Simulation summary

[BEEF-vdW] RhSn in P63/mmc: conventional cell volume (4 atoms) = 79.72 Å³
[PET-OMat-S+D3(BJ) (machine-learned potential)] cubic double perovskite Sr2GaSbO6: volume of the conventional unit cell (40 atoms) = 498.2 Å³